Computed values

compound; symmetry; theory; result
Ba2IrGa6; P-3m1, No. 164; r²SCAN; "plasma frequency 3.29 eV; rms Fermi velocity 5.16 ×10⁵ m/s; resistivity times mean free path 24.6 ×10⁻¹⁶ Ω m²; lowest plasma frequency 3.14 eV; highest plasma frequency 3.36 eV; resistivity times mean free path along best axis 23.7 ×10⁻¹⁶ Ω m²"
BaPd3Zn2; P6/mmm; r²SCAN; "plasma frequency 4.85 eV; rms Fermi velocity 7.82 ×10⁵ m/s; resistivity times mean free path 17.1 ×10⁻¹⁶ Ω m²; lowest plasma frequency 3.46 eV; highest plasma frequency 6.83 eV; resistivity times mean free path along best axis 9.54 ×10⁻¹⁶ Ω m²"
ScPtIn; P-62m, No. 189; r²SCAN; "plasma frequency 3.72 eV; rms Fermi velocity 3.63 ×10⁵ m/s; resistivity times mean free path 15.2 ×10⁻¹⁶ Ω m²; lowest plasma frequency 3.13 eV; highest plasma frequency 4.68 eV; resistivity times mean free path along best axis 9.44 ×10⁻¹⁶ Ω m²"
MoCo2Zn; Fm-3m, No. 225; r²SCAN; "plasma frequency 2.72 eV; rms Fermi velocity 3.71 ×10⁵ m/s; resistivity times mean free path 26.1 ×10⁻¹⁶ Ω m²; spin polarisation of current 96 %"
Mg6ZnAl; P-6m2, No. 187; r²SCAN; "plasma frequency 5.78 eV; rms Fermi velocity 8.71 ×10⁵ m/s; resistivity times mean free path 13.8 ×10⁻¹⁶ Ω m²; lowest plasma frequency 5.30 eV; highest plasma frequency 6.01 eV; resistivity times mean free path along best axis 13.0 ×10⁻¹⁶ Ω m²"
CaLa6Mg2; C2/m, No. 12; r²SCAN; "plasma frequency 2.27 eV; rms Fermi velocity 2.84 ×10⁵ m/s; resistivity times mean free path 29.0 ×10⁻¹⁶ Ω m²; lowest plasma frequency 1.88 eV; highest plasma frequency 2.45 eV; resistivity times mean free path along best axis 25.2 ×10⁻¹⁶ Ω m²"
Fe3Ni2Pd3; Pmmm, No. 47; r²SCAN; "plasma frequency 5.86 eV; rms Fermi velocity 5.61 ×10⁵ m/s; resistivity times mean free path 10.6 ×10⁻¹⁶ Ω m²; lowest plasma frequency 5.60 eV; highest plasma frequency 6.10 eV; resistivity times mean free path along best axis 9.61 ×10⁻¹⁶ Ω m²"
LaNiRhGa2; P4/nmm; r²SCAN; "plasma frequency 4.51 eV; rms Fermi velocity 4.73 ×10⁵ m/s; resistivity times mean free path 11.9 ×10⁻¹⁶ Ω m²; lowest plasma frequency 3.24 eV; highest plasma frequency 5.02 eV; resistivity times mean free path along best axis 9.44 ×10⁻¹⁶ Ω m²"
MgPd2Ga4; P4_2/mnm, No. 136; r²SCAN; "plasma frequency 4.82 eV; rms Fermi velocity 7.06 ×10⁵ m/s; resistivity times mean free path 15.9 ×10⁻¹⁶ Ω m²; lowest plasma frequency 4.80 eV; highest plasma frequency 4.86 eV; resistivity times mean free path along best axis 15.4 ×10⁻¹⁶ Ω m²"
LaPtCu2Ga2; Cmmm, No. 65; r²SCAN; "plasma frequency 5.26 eV; rms Fermi velocity 5.84 ×10⁵ m/s; resistivity times mean free path 11.0 ×10⁻¹⁶ Ω m²; lowest plasma frequency 4.56 eV; highest plasma frequency 6.20 eV; resistivity times mean free path along best axis 9.02 ×10⁻¹⁶ Ω m²"
IrZnIn4; I4/mcm, No. 140; r²SCAN; "plasma frequency 4.16 eV; rms Fermi velocity 5.79 ×10⁵ m/s; resistivity times mean free path 17.5 ×10⁻¹⁶ Ω m²; lowest plasma frequency 4.00 eV; highest plasma frequency 4.47 eV; resistivity times mean free path along best axis 15.0 ×10⁻¹⁶ Ω m²"
Ca2ZrPt7P3; I-4m2; r²SCAN; "plasma frequency 2.84 eV; rms Fermi velocity 3.94 ×10⁵ m/s; resistivity times mean free path 26.4 ×10⁻¹⁶ Ω m²; lowest plasma frequency 2.06 eV; highest plasma frequency 3.16 eV; resistivity times mean free path along best axis 21.6 ×10⁻¹⁶ Ω m²"
delta-Ti3Hg; -; r²SCAN; "plasma frequency 3.12 eV; rms Fermi velocity 3.38 ×10⁵ m/s; resistivity times mean free path 18.6 ×10⁻¹⁶ Ω m²; spin polarisation of current 44 %"
Nb6RhPt; Pm-3, No. 200; r²SCAN; "plasma frequency 2.67 eV; rms Fermi velocity 2.28 ×10⁵ m/s; resistivity times mean free path 17.9 ×10⁻¹⁶ Ω m²"
Y2HfAu6; C2/m, No. 12; r²SCAN; "plasma frequency 3.29 eV; rms Fermi velocity 4.75 ×10⁵ m/s; resistivity times mean free path 23.5 ×10⁻¹⁶ Ω m²; lowest plasma frequency 2.77 eV; highest plasma frequency 4.09 eV; resistivity times mean free path along best axis 15.9 ×10⁻¹⁶ Ω m²"
Hf4Ga2CN; P-3m1, No. 164; r²SCAN; "plasma frequency 3.94 eV; rms Fermi velocity 5.17 ×10⁵ m/s; resistivity times mean free path 18.1 ×10⁻¹⁶ Ω m²; lowest plasma frequency 3.35 eV; highest plasma frequency 4.20 eV; resistivity times mean free path along best axis 16.8 ×10⁻¹⁶ Ω m²"